K3SmO3 (Imma) was studied in a thermal average over PBEsol's bands (fitted to HSE06's), where its conduction-band conductivity mass m*$_σ$ based on HSE06 band energies equals 0.581 m_0.
MgSeTeZn (#160) (carriers: electrons) was studied in a thermal average over PBEsol's bands (fitted to HSE06's, with spin-orbit coupling), where its conduction-band conductivity mass m*$_σ$ based on HSE06 band energies equals 0.172 m_0.
CdI2-type silicon disulfide (#164) was studied in a thermal average over PBEsol's bands (fitted to HSE06's), where its conduction-band conductivity mass m*$_σ$ based on HSE06 band energies equals 0.390 m_0.
BaCaGa$_4$O$_8$ (#44) was studied in a thermal average over PBEsol's bands (fitted to HSE06's), where its conduction-band conductivity mass m*$_σ$ based on HSE06 band energies equals 0.379 m_0.